NbCr₃Al₂C₂ (P3m1) by PET-OMat-S (machine-learned potential) => unit cell volume 97.17 Å³, number of formula units Z 1
MgHg₅SeTe₅ (P3m1) by LDA => unit cell volume (Z = 1) 395.9 Å³
TbCoGa5 (P4/mmm) by r2SCAN => unit cell volume (Z = 1) 118.5 Å³
BaAuP (P6₃/mmc) by PBEsol => unit cell volume 148.6 Å³, number of atoms in the cell 6
Rb₂HPO₄·2H₂O (P2₁/c) by r2SCAN => unit cell volume 691.6 Å³, number of atoms in the cell 56, volume per atom 12.35 Å³
Li₂Pb₂Se₃ (C2/m) by r2SCAN => unit cell volume (Z = 2) 362.8 Å³
LiBiO3 (R-3) by PBE => unit cell volume (hexagonal axes, 30 atoms) 391.5 Å³, volume per atom 13.05 Å³
C₄H₁₁NO₂Te (Pmn2₁) by rVV10 => unit cell volume 348.4 Å³, number of atoms in the cell 38
cubic LaAlO3 (Pm-3m) by LDA => unit cell volume (5 atoms) 52.51 Å³
ZrTiAs (I4/mmm) by PBEsol => unit cell volume 206.3 Å³, number of atoms in the cell 12, volume per atom 17.20 Å³
HfZr2S6 (C2/m) by r2SCAN+D3(BJ) => unit cell volume (18 atoms) 405.5 Å³
ZrTiCr₂Fe₂ (Amm2) by PBE => unit cell volume 330.7 Å³, number of formula units Z 4, volume per atom 13.78 Å³
SbNbO4 (P-1) by MACE-MPA-0 (machine-learned potential) => unit cell volume 351.4 Å³, number of formula units Z 4
OsO₂Br₂ (Fmmm) by rev-vdW-DF2 (remark: doubtful: it relaxed to a cell whose proportions differ from the given one's by over 8%) => unit cell volume (20 atoms) 417.4 Å³
ZrSiO₄ (zirconium silicate) (I4₁/amd) by SevenNet-0 (machine-learned potential) => unit cell volume 271.8 Å³, number of formula units Z 4
trigonal tellurium by PBE => unit cell volume 105.3 Å³, number of atoms in the cell 3, volume per atom 35.11 Å³